First-principles data

At the r2SCAN+rVV10 level, a film of c-BN(110) on trigonal SrZn₂As₂(0001) shows a work of separation of 0.76 J/m², a shortest distance across of 2.10 Å and an interface dipole of 0.13 eV.
At the r2SCAN+rVV10 level, a film of cubic SrO(100) on monoclinic Al₂O₃(100) shows a work of separation of 0.783 J/m², a shortest distance across of 1.90 Å and an interface dipole of -2.10 eV.
According to r2SCAN+rVV10, a Mo(110)/LaAlO₃(10−10) stack (remark: this method failed a lab check: a work of adhesion's change between two substrates) has a work of separation of 1.69 J/m², a work of adhesion (at most twice the metal's surface energy) of 1.69 J/m² and a contact angle of 120 degrees.
At the r2SCAN+rVV10 level, Pm-3m CoAl(110) on P-31m Li2ZrF6(10-10) (remark: this method failed a lab check: work of separation) shows a work of separation of 0.296 J/m².
At the r2SCAN+rVV10 level, a film of half-Heusler TaRuSb(100) on tetragonal Sr₂TiO₄(001) shows a work of separation of 0.97 J/m², a shortest distance across of 2.07 Å and an interface dipole of 1.95 eV.
According to r2SCAN+rVV10, a film of δ-Ni₂Si(001) on orthorhombic K₂S₃(010), lattice match 3 (remark: this method failed a lab check: work of separation) has a work of separation of 1.73 J/m².
According to r2SCAN+rVV10, Fm-3m PbTe(110) on Pm-3m CsPbCl3(110) has a work of separation of 0.365 J/m², a shortest distance across of 3.08 Å and an interface dipole of 0.0429 eV.
According to r2SCAN+rVV10, a film of tetragonal TiAlN₂(110) [rock salt (100)] on orthorhombic FeB(210), lattice match 2 has a work of separation of 2.32 J/m², a shortest distance across of 2.26 Å and a contact potential of -2.80 eV.